Simulation summary

r2SCAN+U run on Cu2Mn2O7 (Fdd2) finished: first-neighbor distance r(Mn–O) = 1.65 Å, first-neighbor distance r(Cu–O) = 1.88 Å
r2SCAN+rVV10 run on Br4Cl2Cs2Tc (C2/m, no. 12) finished: spacing between the uppermost valence band and the next one of like spin = 0.01 eV
r2SCAN+D3(BJ) run on InGaSe2Te (Cm), -2.25% biaxial strain in the (001) plane finished: longest Ga–neighbour distance in the first coordination sphere = 2.619 Å, relative change in the (001) interplanar spacing = 1.365 %
r2SCAN with HSE06 band edges run on ordered Ba0.5Sr0.5ZnOSe (P3m1, no. 156), lithium-for-strontium substitution (Li_Sr), growth conditions most conducive to defect formation (remark: further charges may be stable) finished: formation energy at the VBM for charge state +1 = 2.92 eV, formation energy at the VBM for charge state 0 = 2.05 eV, formation energy at the VBM for charge state -1 = 2.82 eV
r2SCAN run on ordered Ge0.5Si0.5O2 (P3121, no. 152) finished: αV/3 at 300 K = 7.8 10⁻⁶/K, average linear CTE (300–1000 K) = 9.5 10⁻⁶/K, direction-averaged linear thermal expansivity at 300 K from a full quasi-harmonic calculation = 8.0 10⁻⁶/K, thermodynamic Gruneisen parameter (300 K) = 0.48, thermal pressure coefficient at 300 K = 0.97 MPa/K, zero-point volume expansion = 0.82 % of volume
r2SCAN+rVV10 with HSE06 band edges run on Zn2TeSe (P-4m2), Se vacancy finished: (2+/0) transition level above the valence band = 0.93 eV, (2+/0) transition level below the conduction band = 1.06 eV
r2SCAN + SOC run on C16H13F6N5O (P1) finished: SOC-induced valence-band spin splitting = 0.00 meV, spin-orbit-induced spin splitting in the conduction band = 0.00 meV
r2SCAN run on ScY4 (I4/mmm, no. 139) finished: resistivity–mean free path product along the worst axis = 104 ×10⁻¹⁶ Ω m², spin polarization of the current = 14 %
r2SCAN run on In2Zn17 (R-3m, no. 166) finished: mean atomic volume = 16.1 Å3/atom
r2SCAN run on Na on CdZnTe2(001) finished: specific interface energy γi = -2.61 J/m²
r2SCAN run on olivine-type GeMn2Se4 finished: average self-force constant of Mn = 61 N/m, average self-force constant of Ge = 208 N/m, average self-force constant of Se = 109 N/m
r2SCAN run on ordered In0.8Al0.2P0.2Sb0.8 (R3m, no. 160) finished: Debye temperature (elastic) = 223.6 K
r2SCAN+U run on Br8Pb2RbU (P2/m, no. 10) finished: [101] hole mass = 1.1 m_0
PET-OMat-S (machine-learned potential) run on F6InThTl (P-6, no. 174), (0001) in-plane biaxial strain of -1.5% finished: frequency of the lowest Γ-point optical mode (negative values denote imaginary frequencies) = 11.61 1/cm
r2SCAN shifted to the HSE06 gap run on caesium magnesium fluoride (Pm-3m, no. 221) finished: direct optical absorption onset E_onset at 10 μm⁻¹ = 9.86 eV, 589 nm absorption coefficient due to k-conserving transitions = 0.00 per μm, theoretical maximum power conversion efficiency of a 0.5 μm thick solar cell from direct absorption = 0.0 %
r2SCAN run on AuMn2Pd2 (C2/m, no. 12) finished: formation energy = -0.42 eV atom⁻¹
r2SCAN run on Cr3Mn4V (Pmmm, no. 47) finished: mean atomic volume = 13.9 Å3/atom
r2SCAN-L run on Ca6Pd5Ag (Cmmm) (remark: doubtful: it includes the strain energy of another functional's geometry) finished: formation energy = -0.60 eV atom⁻¹
r2SCAN run on Al2Nb (Cmmm, no. 65) (remark: metallic, and in good metals electrons carry most of the heat) finished: K/μ = 1.54, longitudinal wave speed cL = 7.09 km s⁻¹, transverse speed of sound = 4.18 km s⁻¹, Debye sound velocity vD = 4.63 km s⁻¹, T_Debye = 546 K, lower limit of lattice thermal conductivity = 1.3 W m-1 K-1
r2SCAN+rVV10 run on amorphous SiO2-ZrO2-TiO2-B2O3 (molar ratio 75.3:12.4:9.3:3.1) (remark: a learned potential made the glass; this method failed its lab check; its conductivities tend to be low) finished: κAF at 300 K = 0.787 W m-1 K-1, Dth at 300 K = 0.446 mm²/s
MACE-MPA-0 (machine-learned potential) run on BiGaS4 (Cmmm, no. 65) (remark: without LO-TO splitting) finished: ω_max(Γ) = 315 1/cm
r2SCAN+rVV10 shifted to the HSE06 gap run on Br2CsFGe (Cm, no. 8) finished: n∞ = 2.01, high-frequency relative permittivity = 4.05, n(589 nm) = 2.19, optical birefringence (λ → ∞) = 0.455, refractive-index anisotropy at 589 nm = 0.660, direct optical absorption onset E_onset at 1 μm⁻¹ = 2.62 eV
r2SCAN shifted to the HSE06 gap run on Fr2N2O5 (Ima2, no. 46) finished: direct optical absorption onset E_onset at 1 μm⁻¹ = 4.31 eV, calculated E_onset − Eg = 0.07 eV, direct optical absorption onset E_onset at 10 μm⁻¹ = 6.33 eV, 589 nm absorption coefficient due to k-conserving transitions = 0.00 per μm, theoretical maximum power conversion efficiency of a 0.5 μm thick solar cell from direct absorption = 0.0 %
HSE06 run on HfN4Sc4 (R-3m, no. 166) finished: calculated bandgap energy = 0.00 eV
r2SCAN run on NaAlPH (P63mc), at 2.5 GPa finished: volumetric strain = -5.472 %
r2SCAN run on BO4V (I-4, no. 82) finished: ρ = 2.48 g/cm^3, formation energy with respect to competing phases = 17 meV atom⁻¹, cohesive energy of the solid = 6.19 eV atom⁻¹
r2SCAN run on H7K2O9P3 (101) (P-1, no. 2), terminated by HO (out of HO3) over a half layer of H, PO, H, 2 O, a half layer of H, 2 O (out of HO3) and K, from the bulk band edges finished: surface EA = 0.39 eV
r2SCAN+rVV10 run on ordered Mg0.25Cd0.25Zn0.5Te (I-42m, no. 121) finished: distance to the convex hull = 17 meV atom⁻¹, cohesive energy of the solid = 2.70 eV atom⁻¹, ρ = 5.22 g/cm^3, ΔHf (incl. SOC) = -0.628 eV atom⁻¹
HSE06 run on Ni3W4 (010) (Cm, no. 8), 6.6 Å thick (remark: doubtful: the cell's symmetry or starting geometry may have kept it from a lower structure) finished: N(E) within ~0.2 eV of EF = 0.609 states/eV per atom
r2SCAN run on NiPt6V2 (Fmmm, no. 69) finished: V 3d projected DOS at the Fermi level (states/eV per V atom) = 0.88, Ni 3d projected DOS at the Fermi level (states/eV per Ni atom) = 0.96, Pt 5d projected DOS at the Fermi level (states/eV per Pt atom) = 0.44
r2SCAN run on F6HfKLi (P-31c, no. 163) finished: max. phonon frequency = 594 1/cm, phonon band centre = 255 1/cm, equivalent Debye temperature for the first phonon frequency moment = 490 K, largest phonon DOS gap = 67 1/cm, phonon zero-point energy EZP = 47.5 meV atom⁻¹, constant-volume specific heat capacity at 298 K = 0.567 kJ/(kg K)
r2SCAN run on SbSn6Ti10 (P-31m, no. 162) finished: main component Vzz of the EFG tensor at Sn = 10.4 ×10²¹ V/m², EFG asymmetry parameter η at the Sn site = 0.65, main component Vzz of the EFG tensor at Sb = -5.16 ×10²¹ V/m², EFG asymmetry parameter η at the Sb site = 0.00, magnitude of the Sb quadrupole coupling constant = 67.7 MHz, highest zero-field quadrupole resonance frequency of the Sb nuclei = 20.3 MHz